r²SCAN gives monoclinic Pb$_{5}$O$_{8}$ (space group C2/m) a volume of the unit cell (Z = 2) of 439.4 Å³.
GGA-PBEsol gives cubic Cr$_{6}$AlP (space group Pm$\bar{3}$) a volume of the conventional unit cell of 89.62 Å³ and a number of atoms in the cell of 8.
r²SCAN gives Fr2Na2IrO4 (space group C2/m) a volume of the unit cell (Z = 4) of 685.1 Å³.
GGA-PBEsol predicts that Au2CdGeSe2Te2 (space group Fmm2) has a unit cell volume (Z = 4) of 903.3 Å³.
r2SCAN+D3(BJ) predicts that CsKS (space group P4/nmm) has a unit cell volume (Z = 2) of 210.5 Å³ and a volume per atom of 35.09 Å³.
r²SCAN gives Pr11Ni4In9 (space group Cmmm) a unit-cell volume of 1264 Å³ and a number of formula units Z of 2.
r2SCAN+U predicts that triclinic Er$_{8}$WMo$_{7}$O$_{24}$ (space group P$\bar{1}$) has a unit cell volume of 971.2 Å³ and a number of formula units Z of 2.
LDA gives tetragonal ScHfSn (space group P4/nmm) a volume of the unit cell (Z = 2) of 131.2 Å³.